Computed values

orthorhombic SnIr5Hf2 in Pbam, orthorhombic was studied in DFT (r2SCAN), where its L* equals 78, its CIE 1976 a* coordinate equals -1, its CIELAB yellow-blue coordinate b* equals -1 and its colour coordinate C* (CIELAB) equals 2.